First-principles data

HSE06 + spin-orbit coupling predicts that holes in C12H12Br2CdN2O2 (P-1) (remark: The holes are so heavy that they may hop rather than move in bands, which the calculation assumes) has a (PF/τ)_max (300 K) of 7.2 ×10¹⁰ W/(m K² s), a (PF/τ)_max (600 K) of 13 ×10¹⁰ W/(m K² s) and a (PF/τ)_max (900 K) of 15 ×10¹⁰ W/(m K² s).
sX-LDA predicts that InIr₃ (Pm-3m) has a near-Fermi-level density of states (DOS, window half-width ≈ 0.2 eV) of 0.606 states/eV per atom.
DFT-r2SCAN predicts that Mn3Pd4Ag (Pmmm) has a mean net atomic charge of Mn from Bader analysis of 0.84 e, a mean net atomic charge of Pd from Bader analysis of -0.61 e and a mean net atomic charge of Ag from Bader analysis of -0.09 e.
MS2 gives Al₂BaGaSi (I4mm) (remark: doubtful: it includes the strain energy of another functional's geometry) a formation energy from the elements of -0.30 eV per atom.
DFT-r2SCAN gives AgPd₁₄Sn (P4/mmm) a nearest-neighbour Pd–Pd distance of 2.77 Å, a shortest Pd–Ag distance of 2.79 Å and a shortest Pd–Sn distance of 2.79 Å.
DFT-r2SCAN gives Au₄Sr₃Zn₇ (C2/m) an electronic density of states at the Fermi level N(EF) of 0.38 per eV per atom.
DFT-r2SCAN gives a dilute W solute in beta1-Cu3Al (Fm-3m) (remark: it replaces Cu) a ΔH_sol at saturation of 1.69 eV and a solute misfit volume of 7.0 Å³ per solute atom.
DFT-r2SCAN predicts that AgCs₃F₇ (P4/mbm) has a site-resolved magnetic moment (Ag) of 0.41 Bohr magnetons.
PET-OMAD-S (machine-learned potential) gives Al₃As₃Ga₃P₂Sb (Cm) a longitudinal wave velocity of the polycrystalline aggregate of 5.263 km/s, a polycrystalline shear wave velocity of 2.994 km/s and a Debye temperature derived from elastic moduli of 349.7 K.
DFT-r2SCAN predicts that MoO₂ (Pnma) has a shear modulus of 126 GPa and a modulus of elasticity in tension of 316 GPa.
DFT-r2SCAN gives AuPdTi₄ (P4/mmm) an ε2^inter(0.5 eV) of 47, an ε2^inter(0.75 eV) of 48, an ε2^inter(1 eV) of 30, an ε2^inter(1.25 eV) of 34, an ε2^inter(1.5 eV) of 37 and an ε2^inter(2 eV) of 28.
HSE06 + spin-orbit coupling gives valence-band holes in AsCdGaS (R3m) a thermopower S with 1e+18 carriers/cm³ at 600 K of 509 μV/K, a thermopower S with 1e+19 carriers/cm³ at 600 K of 319 μV/K, a thermopower S with 1e+20 carriers/cm³ at 600 K of 169 μV/K and a thermopower S with 1e+21 carriers/cm³ at 600 K of 64 μV/K.
DFT-r2SCAN predicts that Sc2InSe4 (Cmcm) has an ε2^inter(3 eV) of 13 and an ε2^inter(5 eV) of 8.4.
DFT-r2SCAN predicts that In₃MnRh₄ (P4/mmm) has a d ln M/d ln V of 0.22 and a bulk modulus of 173 GPa.
DFT-PBEsol predicts that CsKCu2C4 (P4/mmm) (+1% biaxial strain in the (001) plane) has a calculated bandgap energy of 1.72 eV.
r²SCAN+rVV10, against HSE06's band edges predicts that a Cr-on-Si substitution (Cr_Si) in Se₂Si (P2₁/c) has a donor CTL below the CB minimum of 2.84 eV, an acceptor ionization energy of 1.56 eV, a distance of the deepest charge transition level from the closer band edge of 1.56 eV, a defect emission peak energy of 1.29 eV and a classical barrier for nonradiative carrier capture of 1.05 eV.
HSE06 + spin-orbit coupling predicts that valence-band holes in As₂Co (P2₁/c) has a thermopower S with 1e+18 carriers/cm³ at 900 K of 33 μV/K, a thermopower S with 1e+19 carriers/cm³ at 900 K of 83 μV/K, a thermopower S with 1e+20 carriers/cm³ at 900 K of 222 μV/K and a thermopower S with 1e+21 carriers/cm³ at 900 K of 117 μV/K.
DFT-r2SCAN gives Ga₃La₅PPt (Imm2) (remark: the magnetic order is undecided) a largest site-resolved magnetic moment of 0.08 Bohr magnetons, a magnetisation μ0M of 0.03 T and an abs(P(EF)) of 7 %.
r²SCAN with HSE06 band edges predicts that a La-on-Bi substitution (La_Bi) in Bi₂O₆Se (Ccce) has an unpaired electron number in the q = +3 state of 1, an unpaired electron number in the q = +2 state of 0.00, an unpaired electron number in the q = +1 state of 1 and an unpaired electron number in the q = 0 state of 0.00.
r²SCAN + spin-orbit coupling predicts that mobile electrons in Ba₅O₂P₂ (Ima2) has a thermopower S with 1e+18 carriers/cm³ at 300 K of -382 μV/K, a thermopower S with 1e+19 carriers/cm³ at 300 K of -196 μV/K, a thermopower S with 1e+20 carriers/cm³ at 300 K of -71 μV/K and a thermopower S with 1e+21 carriers/cm³ at 300 K of -38 μV/K.
r²SCAN+rVV10 gives melt-quenched amorphous Ga-doped SnO₂ (20 cation % Ga) (remark: a learned potential made the glass) a Cahill-Pohl minimum thermal conductivity at 300 K of 0.98 W/m-K, a high-temperature limit of the Cahill-Pohl minimum thermal conductivity of 1.1 W/m-K, a longitudinal acoustic velocity of 5.32 km/s and a transverse sound velocity of 2.72 km/s.
HSE06 + spin-orbit coupling predicts that La2BiCuS5 (Pnma) has an undoped Seebeck coefficient α at 900 K (scattering rate ∝ DOS) of 104 μV/K.
r²SCAN+rVV10 shifted to the HSE06 gap predicts that Sb₄SiTe₇ (P-3m1) has a calculated absorption onset energy minus bandgap of 0.07 eV, a photon energy hν at the 10 per micron onset of direct absorption of 0.96 eV, a direct optical absorption coefficient α at λ = 589 nm of 110 per μm and a limiting efficiency of a 0.5-micrometre-thick solar cell based on the direct absorption spectrum of 12.2 %.
HSE06 + spin-orbit coupling predicts that mobile electrons in NaPSr (P-62m) has a (PF/τ)_max (300 K) of 3.8 ×10¹⁰ W/(m K² s), a (PF/τ)_max (600 K) of 13 ×10¹⁰ W/(m K² s) and a (PF/τ)_max (900 K) of 25 ×10¹⁰ W/(m K² s).
DFT-PBEsol predicts that CoMo₃ (Immm) has a lowest zone-centre optic mode frequency (negative when imaginary) of 124.5 cm-1.
DFT-r2SCAN gives AsCrLiO (Pmma) a formation energy from the elements of -1.24 eV per atom.
DFT-r2SCAN gives B₄Na₂O₇ (I4₁cd) a formation energy from the elements of -2.53 eV per atom. When B4Na2O7 (phase not stated) is measured, the formation enthalpy is -777.7 kcal/mol (298 K).
r²SCAN+rVV10 predicts that Sr6CoAl2Ta3O18 (Immm) has a formation energy from the elements of -3.26 eV per atom.
MS-PBEl predicts that S₃SeV₃ (Cm) (remark: doubtful: it includes the strain energy of another functional's geometry) has an E_mix (ref. V₃Se₄ and V₃S₄, both C2/m) of -38.65 meV atom⁻¹.
DFT-r2SCAN gives Au₄CaMg (P6/mmm) a CIELAB lightness of 88, a colour parameter a* of -4, a yellowness (b*) of 9 and a CIELAB chroma C* of 10.
DFT-r2SCAN gives NiTiW₂ (Pmma) an average volume per atom of 14.6 Å3/atom.
DFT-r2SCAN predicts that Nb5Ge2Sb (I4/mcm) has an electronic density of states at the Fermi level N(EF) of 0.52 per eV per atom.